First-principles data

| crystal | symmetry | functional | result |
|---|---|---|---|
| Rh4RuTa5 | No. 123 | r²SCAN | energy above hull 58 meV/atom; cohesive energy 7.23 eV/atom; states at Fermi level 0.81 per eV per atom; unenhanced Sommerfeld coefficient 19.1 mJ/(mol K²); density 15.02 g/cm³; formation energy with spin-orbit coupling -0.452 eV/atom |
| Cr2Fe3Rh4 | No. 12 | r²SCAN | energy above hull 149 meV/atom; cohesive energy 4.79 eV/atom; states at Fermi level 0.79 per eV per atom; unenhanced Sommerfeld coefficient 16.74 mJ/(mol K²); density 9.43 g/cm³ |
| Sr2MgAu | Amm2 | r²SCAN | energy above hull 66 meV/atom; cohesive energy 2.60 eV/atom; states at Fermi level 0.67 per eV per atom; unenhanced Sommerfeld coefficient 6.36 mJ/(mol K²); density 4.88 g/cm³; formation energy with spin-orbit coupling -0.423 eV/atom |
| CTa3Zn3 | No. 227 | r²SCAN | energy above hull 0.0 meV/atom; cohesive energy 5.52 eV/atom; states at Fermi level 0.32 per eV per atom; unenhanced Sommerfeld coefficient 5.25 mJ/(mol K²); density 12.58 g/cm³; formation energy with spin-orbit coupling -0.400 eV/atom |
| Co2IrRh9 | No. 123 | r²SCAN | energy above hull 32 meV/atom; cohesive energy 5.45 eV/atom; states at Fermi level 0.97 per eV per atom; unenhanced Sommerfeld coefficient 27.4 mJ/(mol K²); density 12.71 g/cm³; formation energy with spin-orbit coupling 0.013 eV/atom |
| YAg6F12 | R-3 | r²SCAN | energy above hull 48 meV/atom; cohesive energy 3.58 eV/atom; states at Fermi level 0.28 per eV per atom; unenhanced Sommerfeld coefficient 12.5 mJ/(mol K²); density 5.52 g/cm³ |
| Au5Ge2Te7 | C2 | r2SCAN+rVV10 | energy above hull 84 meV/atom; cohesive energy 3.19 eV/atom; states at Fermi level 0.27 per eV per atom; unenhanced Sommerfeld coefficient 9.0 mJ/(mol K²); density 8.06 g/cm³; formation energy with spin-orbit coupling 0.013 eV/atom |
| BiInZr | No. 129 | r2SCAN+rVV10 | energy above hull 87 meV/atom; cohesive energy 4.04 eV/atom; states at Fermi level 0.43 per eV per atom; unenhanced Sommerfeld coefficient 3.03 mJ/(mol K²); density 8.97 g/cm³; formation energy with spin-orbit coupling -0.301 eV/atom |
| La2Ni4RhSb3 | No. 115 | r²SCAN | energy above hull 80 meV/atom; cohesive energy 4.60 eV/atom; states at Fermi level 0.93 per eV per atom; unenhanced Sommerfeld coefficient 22.0 mJ/(mol K²); density 8.47 g/cm³; formation energy with spin-orbit coupling -0.647 eV/atom |
| CoCuPt14 | No. 38 | r²SCAN | energy above hull 54 meV/atom; cohesive energy 5.54 eV/atom; states at Fermi level 1.30 per eV per atom; unenhanced Sommerfeld coefficient 49.0 mJ/(mol K²); density 19.81 g/cm³; formation energy with spin-orbit coupling -0.025 eV/atom |
| AsLaPt3 | No. 129 | r²SCAN | energy above hull 36 meV/atom; cohesive energy 5.77 eV/atom; states at Fermi level 0.36 per eV per atom; unenhanced Sommerfeld coefficient 4.30 mJ/(mol K²); density 13.72 g/cm³; formation energy with spin-orbit coupling -0.962 eV/atom |
| Co7W | No. 187 | r²SCAN | energy above hull 161 meV/atom; cohesive energy 4.97 eV/atom; states at Fermi level 0.96 per eV per atom; unenhanced Sommerfeld coefficient 18.08 mJ/(mol K²); density 11.17 g/cm³; formation energy with spin-orbit coupling 0.162 eV/atom |
| Ba2Cu2As3 | Cmcm | r2SCAN+rVV10 | energy above hull 84 meV/atom; cohesive energy 3.88 eV/atom; states at Fermi level 0.23 per eV per atom; unenhanced Sommerfeld coefficient 3.85 mJ/(mol K²); density 6.00 g/cm³ |
| Al3GeNi12 | No. 123 | r²SCAN | energy above hull 1 meV/atom; cohesive energy 4.78 eV/atom; states at Fermi level 0.59 per eV per atom; unenhanced Sommerfeld coefficient 22.2 mJ/(mol K²); density 8.11 g/cm³ |
| BiNi12Sn3 | No. 123 | r²SCAN | energy above hull 57 meV/atom; cohesive energy 4.29 eV/atom; states at Fermi level 0.27 per eV per atom; unenhanced Sommerfeld coefficient 10.2 mJ/(mol K²); density 10.3 g/cm³; formation energy with spin-orbit coupling -0.031 eV/atom |
| AuGa3Ge2Sr3 | No. 189 | r²SCAN | energy above hull 114 meV/atom; cohesive energy 3.36 eV/atom; states at Fermi level 0.21 per eV per atom; unenhanced Sommerfeld coefficient 4.50 mJ/(mol K²); density 6.39 g/cm³; formation energy with spin-orbit coupling -0.574 eV/atom |